Computed values

At the r2SCAN+rVV10 level, VMoSe4 [P-6m2, hexagonal] shows a field gradient Vzz (V) of -5.48 ×10²¹ V/m², a field gradient's asymmetry (V) of 0.00, a quadrupole coupling size (V) of 6.89 MHz, a highest NQR line (V) of 1.48 MHz, a field gradient Vzz (Mo) of -7.28 ×10²¹ V/m² and a field gradient's asymmetry (Mo) of 0.00.
According to r2SCAN+U+rVV10, Tl2PbMnBr6 [R-3, rhombohedral] has a field gradient Vzz (Tl) of 6.06 ×10²¹ V/m², a field gradient's asymmetry (Tl) of 0.00, a field gradient Vzz (Pb) of 6.79 ×10²¹ V/m², a field gradient's asymmetry (Pb) of 0.02, a field gradient Vzz (Mn) of 0.33 ×10²¹ V/m² and a field gradient's asymmetry (Mn) of 0.01.
According to DFT-r2SCAN, RuGa6 [Cmcm] has a field gradient Vzz (Ru) of -2.09 ×10²¹ V/m², a field gradient's asymmetry (Ru) of 0.39, a quadrupole coupling size (Ru) of 23.2 MHz and a highest NQR line (Ru) of 6.77 MHz.
According to DFT-r2SCAN, La5Ge3 [P6_3/mcm, hexagonal] has a field gradient Vzz (Ge) of 7.39 ×10²¹ V/m², a field gradient's asymmetry (Ge) of 0.23, a quadrupole coupling size (Ge) of 35.0 MHz and a highest NQR line (Ge) of 5.81 MHz.
At the DFT-r2SCAN level, CsYTe3O8 [R-3] shows a field gradient Vzz (Cs) of -8.75 ×10²¹ V/m², a field gradient's asymmetry (Cs) of 0.00, a quadrupole coupling size (Cs) of 0.725 MHz, a highest NQR line (Cs) of 0.155 MHz, a field gradient Vzz (Te) of -50.8 ×10²¹ V/m² and a field gradient's asymmetry (Te) of 0.66.
According to DFT-r2SCAN, Ca2LaRuO6 [P21/c] has a field gradient Vzz (Ca) of -3.14 ×10²¹ V/m², a field gradient's asymmetry (Ca) of 0.86, a quadrupole coupling size (Ca) of 3.10 MHz, a highest NQR line (Ca) of 0.611 MHz, a field gradient Vzz (La) of -14.3 ×10²¹ V/m² and a field gradient's asymmetry (La) of 0.59.
At the DFT-r2SCAN level, RhIr2Al3 [P4/mmm, tetragonal] shows a field gradient Vzz (Rh) of 0.86 ×10²¹ V/m² and a field gradient's asymmetry (Rh) of 0.00.
According to DFT-r2SCAN, Y2Rh6SiB [Fm-3m] has a field gradient Vzz (Y) of 0.00 ×10²¹ V/m², a field gradient Vzz (Rh) of -0.97 ×10²¹ V/m², a field gradient's asymmetry (Rh) of 0.00, a field gradient Vzz (Si) of 0.00 ×10²¹ V/m² and a field gradient Vzz (B) of 0.00 ×10²¹ V/m².